r²SCAN gives CoAsS (Pmn21) (T = 300 K) a frequency below which heat is carried (50%) of 110 cm-1 and a frequency below which heat is carried (90%) of 215 cm-1.
r2SCAN+rVV10 and r2SCAN gives Zn2P2S6 (C2/m) a strongest infrared line of 565 cm-1, a strongest infrared line's intensity of 1018 km/mol, a total infrared intensity of 3474 km/mol and a highest polar longitudinal frequency of 600 cm-1.
r²SCAN gives BaSr2Al5 (P63/mmc) a plasma frequency of 2.86 eV, a rms Fermi velocity of 4.63 ×10⁵ m/s, a resistivity times mean free path of 29.6 ×10⁻¹⁶ Ω m², a lowest plasma frequency of 2.48 eV, a highest plasma frequency of 3.04 eV and a resistivity times mean free path along best axis of 28.3 ×10⁻¹⁶ Ω m².
r²SCAN gives a neutral missing rhodium atom in YRhB4 (Pbam) (rhodium-rich environment) a unrelaxed formation energy of 2.62 eV and a change of net moment of 0.0 μB.
r²SCAN gives Ba3Ag3Au (C2/m) a mean Bader charge (Ba) of 1.19 e, a mean Bader charge (Ag) of -0.86 e and a mean Bader charge (Au) of -1.01 e.
r2SCAN+rVV10 predicts that C11H21N2O5P (P21) has an electrons per atom (filled shells, C 2p) of 2.9, a band centre from the valence band top (filled shells, C 2p) of -4.72 eV, an electrons per atom (filled shells, H 1s) of 0.7, a band centre from the valence band top (filled shells, H 1s) of -4.89 eV, an electrons per atom (filled shells, P 3p) of 1.2 and a band centre from the valence band top (filled shells, P 3p) of -5.93 eV.
r2SCAN and r2SCAN+rVV10 gives SrLaPSe (R3m) a largest Pockels coefficient of 2.01 pm/V, a largest n3r of 39.4 pm/V and a largest n3r over the permittivity along the field of 2.38 pm/V.
r2SCAN with HSE06 band edges gives a missing oxygen atom in strontianite (SrCO3) (Pnma) (Wyckoff position 8d at (0.09, 0.03, 0.82), chemical potential limit that minimizes the defect formation energy) a formation energy with Fermi level in mid gap of 1.67 eV.
Boltzmann equation in r2SCAN+U predicts that CuPdO2 (Pmna) (temperature: 300) has a mean width of the phonons, as a share of their frequency, at 300 K by the Boltzmann equation in r2SCAN+U of 0.50 % and a share of the lattice thermal conductivity that is tunnelling between modes at 300 K by the Boltzmann equation in r2SCAN+U of 0.00 %.
r²SCAN predicts that Ca2AgO6I (R3) (+4.5% uniaxial deformation along [1-100]) (remark: without LO-TO splitting) has a highest zone-center phonon frequency of 665 cm⁻¹.
r2SCAN+rVV10 with HSE06 band edges predicts that Co (0001)/monoclinic tungsten trioxide-structured WO3 (010) has an electron barrier of -0.01 eV.
r²SCAN gives Hf2Zr3Cu3 (Immm) a states at Fermi level with spin-orbit coupling of 0.77 per eV per atom and a cohesive energy with spin-orbit coupling of 5.12 eV/atom.
r2SCAN + SOC gives holes in Ga(IO3)3 (P63) (remark: The holes are so heavy that they may hop rather than move in bands, which the calculation assumes) a Seebeck coefficient at 300 K (doping 1e+18 per cm³) of 786 μV/K, a Seebeck coefficient at 300 K (doping 1e+19 per cm³) of 588 μV/K, a Seebeck coefficient at 300 K (doping 1e+20 per cm³) of 389 μV/K and a Seebeck coefficient at 300 K (doping 1e+21 per cm³) of 192 μV/K.
PET-OMat-S (machine-learned potential) gives LaFeCN (P4/nmm) a bulk modulus of 168 GPa.
r²SCAN gives RaCuSF (P4/nmm) a mean Bader charge (Ra) of 1.61 e, a mean Bader charge (Cu) of 0.44 e, a mean Bader charge (S) of -1.18 e and a mean Bader charge (F) of -0.87 e.
r²SCAN predicts that the Gd2Ta2O5N2 (100) surface (I4122) has a surface energy of 2.3 J/m².
r²SCAN gives SnPbBiSbO4Cl2 (Cm) (superlattice, 2/2 stacking) a mean distance from Sb to its 4 nearest neighbours of 2.108 Å and a mean distance from Bi to its 4 nearest neighbours of 2.263 Å.
r2SCAN+rVV10 predicts that wurtz-stannite Cu2HgSiS4 (010) with a trigonal PtSe2 (0001) overlayer has a shortest distance across of 2.50 Å and an interface dipole of -0.173 eV.
r²SCAN gives SrSbTeO6 (P-31c) a mean Bader basin volume (Sr) of 18.1 Å³, a mean Bader basin volume (Sb) of 9.2 Å³, a mean Bader basin volume (Te) of 11.6 Å³ and a mean Bader basin volume (O) of 16.1 Å³.
WC predicts that ordered Mg0.8Zn0.2O (I4/m) (remark: doubtful: it includes the strain energy of another functional's geometry) has a formation energy of -2.6 eV per atom.
r²SCAN predicts that Ca3Cu4Si4 (Immm) has an elastic constant (C11) of 155 GPa, an elastic constant (C12) of 52.4 GPa, an elastic constant (C13) of 52.7 GPa, an elastic constant (C22) of 168 GPa, an elastic constant (C23) of 43.1 GPa and an elastic constant (C33) of 151 GPa.
r²SCAN predicts that HfMnRhPt (I-4m2) has a sizes of spin moments (with spin-orbit coupling, Mn) of 4.16 μB, a sizes of spin moments (with spin-orbit coupling, Rh) of 0.33 μB, a sizes of spin moments (with spin-orbit coupling, Pt) of 0.16 μB and a net spin moment (with spin-orbit coupling) of 4.74 μB per formula unit.
r²SCAN predicts that TiPN3 (Amm2) has a distance to the next valence band of 1.01 eV.
r²SCAN predicts that Ti5TaCo4 (P4/mmm) has a mean Bader charge (Ti) of 1.25 e, a mean Bader charge (Ta) of -0.88 e and a mean Bader charge (Co) of -1.34 e.